{"compound": "Zr2SSe2Te", "space_group": "Cm, no. 8", "method": "r2SCAN+D3(BJ)", "unit-cell volume [Å³]": 320.0, "number of formula units Z": 2, "volume per atom [Å³]": 26.67}